With Boltzmann equation in r²SCAN+rVV10, we obtain for ZnBeTe2 (zinc beryllium telluride) (space group I-42d) (temperature: 300) a direction-averaged lattice thermal conductivity κL at room temperature from dispersion-corrected r2SCAN of 16.8 W/mK, a lattice contribution to the thermal conductivity along the least conducting axis at room temperature, calculated by solving the BTE with the r²SCAN functional of 15.89 W/mK, a r2SCAN Boltzmann-transport lattice thermal conductivity anisotropy (highest/lowest direction) at room temperature of 1.08, a ⟨Γ/ω⟩ (phonon BTE, r2SCAN, 300 K) of 0.50 % and a fractional contribution of intermode tunnelling to κph at room temperature from the phonon Boltzmann equation in r2SCAN of 1.00 %.